Computed values

Li₂Ba₃Fe₄As₆ (lithium barium iron arsenide) (space group No. 69) by DFT (r2SCAN) → largest local moment 3.04 μB, saturation magnetization 0.00 T, absolute value of the spin polarization at EF 0.00 %, E(lowest non-FM order) − E(FM) -342.3 meV per magnetic atom